Simulation summary

Within HSE06, AlMg3Pd4 [I4/mmm] is found to have a unit cell volume of 246.3 Å³ and a number of formula units Z of 2.
ZrFeRhIn [F-43m] was studied in MACE-MPA-0 (machine-learned potential), where its unit cell volume (16 atoms) equals 268.1 Å³.